First-principles data

- BaCaCuF7 (P21/c): DFT (r2SCAN) hole mass 6° off the a-axis 10 m_e, mh at 6° to the (001) plane normal 27 m_e
- trigonal BiGaTeO6 (No. 149): DFT (r2SCAN) effective mass of holes in the a–b plane 0.80 m_e, mh* along c 0.50 m_e
- triclinic MnFe2(PO4)2·2H2O (No. 2): r2SCAN+U hole mass 8° off the a-axis 23 m_e
- rhombohedral Li3Sc3ZrSe8 (No. 166): DFT (r2SCAN) effective mass of holes in the a–b plane 0.37 m_e, mh* along c 3.0 m_e
- NaLiLa2Ti4O12 (P1): DFT (r2SCAN) hole effective mass at 2° from [1−10] 1.7 m_e, hole effective mass at 2° from [110] 2.2 m_e, hole effective mass mh* normal to the (001) plane 43 m_e
- trigonal Sr6Au2N3Cl (No. 164): DFT (r2SCAN) effective mass of holes in the a–b plane 13 m_e
- monoclinic C11H12N4 (No. 15): r2SCAN+rVV10 mh* along b 2.9 m_e, mh at 4° to the (001) plane normal 4.7 m_e, hole mass 4° off the a-axis 21 m_e
- trigonal Eu3ZnNb2O9 (No. 164): DFT (r2SCAN) effective mass of holes in the a–b plane 42 m_e
- rhombohedral RhSiTe3 (No. 148): r2SCAN+rVV10 effective mass of holes in the a–b plane 1.6 m_e, mh* along c 1.0 m_e
- tetragonal Cs4TeO5 (No. 79): DFT (r2SCAN) effective mass of holes in the a–b plane 49 m_e
- orthorhombic SnSe2 (No. 72): r2SCAN+rVV10 hole effective mass along the a axis 0.75 m_e, mh* along b 1.1 m_e, mh* along c 1.6 m_e
- rhombohedral Ca4Th3PuN8 (No. 166): DFT (r2SCAN) effective mass of holes in the a–b plane 0.56 m_e, mh* along c 2.8 m_e